Simulation summary

compound  symmetry  functional  refractive index at long wavelengths  electronic permittivity  refractive index at 589 nm  birefringence at long wavelengths  birefringence at 589 nm  onset of direct absorption at 1 per μm [eV]
Ba2CuZn2P3  P6_3/mmc  r²SCAN shifted to the HSE06 gap  3.16  9.97  3.97  0.130  0.203  1.83